Crystal, Space group, Theory, Result
rock-salt europium monoxide, -, rVV10, unit cell volume (8 atoms) 129.8 Å³
indium antimonide, "C2/m, monoclinic", DFT (PBE), unit cell volume 110.7 Å³; number of atoms in the cell 4; volume per atom 27.69 Å³
RhRu3Ni2Pt2, "I4mm, tetragonal", HISS, unit cell volume 207.8 Å³; number of atoms in the cell 16
calcite-type iron carbonate, -, DFT (PBEsol), unit cell volume (hexagonal axes) 282.0 Å³; number of formula units Z 6
Y2NiRh, Fm-3m, DFT (PBEsol), unit cell volume (Z = 4) 304.5 Å³
Sc3AsTe2, "C2/m, monoclinic", DFT (PBEsol), unit cell volume (24 atoms) 549.4 Å³
osmium, "P63/mmc, hexagonal", DFT (PBE), unit cell volume 28.44 Å³; number of atoms in the cell 2
In5Ga3, Cmmm, r2SCAN meta-GGA, unit cell volume 370.9 Å³; number of atoms in the cell 16; volume per atom 23.18 Å³
barium arsenate, "R-3m, rhombohedral", r²SCAN+rVV10, unit cell volume (hexagonal axes) 606.5 Å³; number of formula units Z 3
AuHg2SbF6, "R-3, rhombohedral", r²SCAN+rVV10, unit cell volume (hexagonal axes) 457.8 Å³; number of formula units Z 3
PbMnO3, P63/mmc, DFT-LDA, unit cell volume (Z = 2) 116.7 Å³
VPdAl2, P4/mmm, HSE06 hybrid DFT, unit cell volume 56.41 Å³; number of atoms in the cell 4
WTaC2, "P4/mmm, tetragonal", DFT (PBEsol), unit cell volume 42.31 Å³; number of atoms in the cell 4
Mg2Zn3SSe4, R3m, DFT-LDA, unit cell volume (hexagonal axes) 674.3 Å³; number of formula units Z 3; volume per atom 22.48 Å³
SrBa4O5, "R-3m, rhombohedral", r2SCAN meta-GGA, "unit cell volume (hexagonal axes, 30 atoms) 612.9 Å³"
ZnAl4As4S, R3m, DFT (PBEsol), "unit cell volume (hexagonal axes, Z = 3) 665.2 Å³"
Cs2RbWBr6, Fm-3m, PET-MAD-S 1.6 (machine-learned potential), unit cell volume (40 atoms) 1528 Å³
CdY4Zn2Al, R-3m, PET-OMAD-S (machine-learned potential), "unit cell volume (hexagonal axes, 24 atoms) 552.1 Å³; volume per atom 23.00 Å³"
Pt4SSe4Te3, "Pm, monoclinic", PBE+D3(BJ), unit cell volume 252.7 Å³; number of formula units Z 1; volume per atom 21.06 Å³
NiCoLa2Ca, "Pm, monoclinic", HSE06 hybrid DFT, unit cell volume 131.1 Å³; number of formula units Z 1
AlCdCuTe3, "I-42d, tetragonal", r²SCAN+rVV10, unit cell volume (48 atoms) 1410 Å³
AgLiCl2, "P4/mmm, tetragonal", DFT (PBEsol), unit cell volume (4 atoms) 76.23 Å³
AlScCl6, "R3, rhombohedral", rev-vdW-DF2, "unit cell volume (hexagonal axes, Z = 3) 576.7 Å³; volume per atom 24.03 Å³"
W3TaS4Te4, "Pm, monoclinic", rev-vdW-DF2, unit cell volume (12 atoms) 266.6 Å³; volume per atom 22.22 Å³
Fe3Hf7B2C6, "P6/mmm, hexagonal", DFT (PBE), unit cell volume (18 atoms) 205.4 Å³
SrCs2Se2O8, "R-3m, rhombohedral", DFT (PBEsol), unit cell volume (hexagonal axes) 685.8 Å³; number of atoms in the cell 39
Ga2ZnMgBa, "C2, monoclinic", DFT (PBEsol), unit cell volume 690.3 Å³; number of formula units Z 6
SrI2, Pnma, PET-MAD-S 1.6+D3(BJ) (machine-learned potential), unit cell volume 504.7 Å³; number of formula units Z 4
Cd2RuZr3, "P4/mmm, tetragonal", DFT (PBEsol), unit cell volume 117.8 Å³; number of atoms in the cell 6
Sn16MgCu12Ca3O48, "Fmm2, orthorhombic", HSE06 hybrid DFT, unit cell volume (Z = 4) 3587 Å³; volume per atom 11.21 Å³
CdIr3V2, "P4/mmm, tetragonal", PET-OMAD-S (machine-learned potential), unit cell volume 86.36 Å³; number of formula units Z 1
PbLi, "Fdd2, orthorhombic", PBE+D3(BJ), unit cell volume 736.1 Å³; number of atoms in the cell 32